[HSE06+D3(BJ)] CaTl2O2 (R-3m): unit cell volume (hexagonal axes) = 273.8 Å³, number of atoms in the cell = 15, volume per atom = 18.25 Å³
[HSE06] Ti2V2C3N (Cmmm): unit cell volume (Z = 2) = 148.0 Å³
[r2SCAN+U+rVV10] Na₄CoBr₆ (Cc, monoclinic): unit cell volume (44 atoms) = 1329 Å³
[LAK] rock-salt lanthanum nitride (Fm3̄m, cubic): unit cell volume (Z = 4) = 153.3 Å³
[r2SCAN] Cr₂CoIr (I4/mmm, tetragonal): unit cell volume (Z = 2) = 102.6 Å³, volume per atom = 12.82 Å³
[r2SCAN] Fe₂MnSi (P4/mmm, tetragonal): unit cell volume (Z = 1) = 46.56 Å³
[BEEF-vdW] Sn₃Se₂ (I4/mmm, tetragonal): unit cell volume = 297.5 Å³, number of formula units Z = 2, volume per atom = 29.75 Å³
[SevenNet-l3i5 (machine-learned potential)] Ti₂Co₂Cu₂GaAl (P4̄m2, tetragonal) (remark: doubtful: it relaxed to a cell whose proportions differ from the given one's by over 8%): unit cell volume = 102.9 Å³, number of formula units Z = 1
[PBE] Ta₂Se₅ (Cmmm, orthorhombic): unit cell volume = 403.2 Å³, number of formula units Z = 2
[SevenNet-0 (machine-learned potential)] PbNi₂Sn₂O₇ (I4/mmm, tetragonal) (remark: not the ground state): unit cell volume (24 atoms) = 298.3 Å³
[LDA] AgIn2NiBiSb (C2): unit cell volume = 250.9 Å³, number of atoms in the cell = 12
[PBEsol] MoSi (P4/nmm, tetragonal): unit cell volume = 55.08 Å³, number of atoms in the cell = 4, volume per atom = 13.77 Å³